| compound | symmetry | system | functional | result |
|---|---|---|---|---|
| K4Mo3O7(O2)4·2H2O | P-1 | - | DFT-r2SCAN | nearest neighbours (O–H) 0.97 Å; nearest neighbours (O–O) 1.45 Å; nearest neighbours (Mo–O) 1.70 Å; nearest neighbours (K–O) 2.67 Å |
| trigonal Te | P3121 | O on Te's site, in the growth that favours it most | r2SCAN+rVV10 with HSE06 band edges | formation energy with Fermi level at valence band top (charge +1) 2.32 eV; formation energy with Fermi level at valence band top (charge 0) 1.43 eV; formation energy with Fermi level at valence band top (charge -1) 2.17 eV; formation energy with Fermi level at valence band top (charge -2) 2.24 eV |